Calculated properties

Task: estimate the DFT (PBE) result for CoPtGeSi [Pm].
Answer: volume of the conventional unit cell 114.8 Å³, number of atoms in the cell 8 and volume per atom 14.35 Å³